{"formula": "delafossite copper scandium oxide", "sg": "R-3m", "xc": "r2SCAN+U", "unit cell volume (hexagonal axes, 12 atoms) [Å³]": 153.0}